AgAlGeSe$_{4}$ (I$\bar{4}$, No. 82)
functional: r²SCAN
cell volume V (14 atoms): 356.4 Å³

In$_{2}$GaAl$_{2}$P$_{5}$ (Cm, No. 8)
functional: WC
cell volume: 452.1 Å³
number of formula units Z: 2

Cs$_{3}$PtO$_{4}$ (I4/mmm, No. 139)
functional: r²SCAN
unit cell volume: 362.0 Å³
number of formula units Z: 2

SrZrVGeO (P4/nmm)
functional: r²SCAN
volume of the unit cell (10 atoms): 171.5 Å³
volume per atom: 17.15 Å³

NbMo$_{3}$CN$_{3}$ (P3m1, No. 156)
functional: OFR2
unit cell volume: 82.43 Å³
number of formula units Z: 1

Mg4ZnTe5 (I-4m2)
functional: r²SCAN
unit cell volume: 653.1 Å³
number of atoms in the cell: 20

Nb8Ir (I4/mmm)
functional: HSE06
unit cell volume: 310.8 Å³
number of atoms in the cell: 18
volume per atom: 17.27 Å³

MnPtCu (P3m1)
functional: PBEsol
remark: not the ground state
cell volume: 40.17 Å³
number of atoms in the cell: 3

stannite-type CZTSe
functional: PBE+D3
unit-cell volume (16 atoms): 366.6 Å³
volume per atom: 22.91 Å³

La4As3O4 (Amm2)
functional: r²SCAN
unit cell volume: 471.5 Å³
number of atoms in the cell: 22

MgCu$_{2}$HfSe$_{4}$ (I$\bar{4}$, No. 82)
functional: PET-OMAD-S (machine-learned potential)
unit cell volume (Z = 2): 372.6 Å³

Li$_{3}$YSb$_{2}$ (P$\bar{3}$m1, No. 164)
functional: r²SCAN
cell volume (Z = 1): 128.0 Å³

cubic BaZrO3 (Pm-3m)
functional: PET-OMAD-S (machine-learned potential)
unit cell volume: 73.19 Å³
number of atoms in the cell: 5

Al$_{2}$AsSb (P3m1, No. 156)
functional: PBEsol
cell volume: 310.9 Å³
number of formula units Z: 3

LaBiO4 (P21/c)
functional: r²SCAN
cell volume: 358.3 Å³
number of atoms in the cell: 24

FeSi-type ruthenium monosilicide
functional: PBEsol
unit-cell volume (8 atoms): 103.0 Å³

TaZrInGa (P4mm)
functional: r²SCAN
unit cell volume: 75.80 Å³
number of formula units Z: 1
volume per atom: 18.95 Å³

Hf$_{5}$ZrN$_{6}$ (C2/m, No. 12)
functional: PET-OMAD-S (machine-learned potential)
unit cell volume: 274.4 Å³
number of atoms in the cell: 24

Zn$_{4}$STe$_{3}$ (P3m1, No. 156)
functional: LDA
unit cell volume: 201.0 Å³
number of formula units Z: 1

SrLa2Se2F4 (I4/mmm)
functional: HSE06
unit cell volume: 344.6 Å³
number of formula units Z: 2

TaWAl$_{6}$ (P4/mmm, No. 123)
functional: r²SCAN
unit cell volume (Z = 1): 122.2 Å³

Y$_{3}$CuO (P4/mbm, No. 127)
functional: LDA
unit-cell volume (10 atoms): 190.4 Å³
volume per atom: 19.04 Å³

B$_{7}$N$_{4}$Sb$_{3}$ (I$\bar{4}$m2, No. 119)
functional: r²SCAN
cell volume (28 atoms): 312.2 Å³
volume per atom: 11.15 Å³

CoPtSe$_{4}$ (C2/m, No. 12)
functional: r²SCAN+rVV10
unit cell volume: 915.8 Å³
number of atoms in the cell: 48
volume per atom: 19.08 Å³

ZrSnS$_{2}$Se$_{2}$ (Pm, No. 6)
functional: MACE-MPA-0+D3(BJ) (machine-learned potential)
volume of the unit cell (Z = 1): 140.9 Å³

CdHg$_{3}$Zn$_{2}$S$_{6}$ (P3m1, No. 156)
functional: PET-MAD-S 1.6 (machine-learned potential)
cell volume: 284.3 Å³
number of atoms in the cell: 12

ReW$_{2}$S$_{6}$ (Cm, No. 8)
functional: r²SCAN+D3(BJ)
unit cell volume (18 atoms): 322.4 Å³

TiNiAs (Pnma, No. 62)
functional: r²SCAN
unit cell volume (Z = 4): 163.3 Å³

FeNiB$_{2}$ (Imma, No. 74)
functional: SevenNet-l3i5 (machine-learned potential)
conventional cell volume (16 atoms): 129.7 Å³

KGaSbH (P3m1, No. 156)
functional: r²SCAN
unit cell volume (4 atoms): 98.44 Å³

MoW$_{2}$N$_{3}$ (I4/mmm, No. 139)
functional: CHGNet 0.3.0 (machine-learned potential)
volume of the conventional unit cell: 126.9 Å³
number of atoms in the cell: 12

Ti$_{2}$Zn$_{3}$Ga$_{3}$ (Pmmm, No. 47)
functional: r²SCAN
volume of the conventional unit cell (8 atoms): 117.9 Å³